Computed values

1. ZnGa2Te2S2 in C2: r²SCAN+rVV10 shortest Ga–S distance 2.31 Å, shortest Zn–S distance 2.39 Å, shortest Ga–Te distance 2.58 Å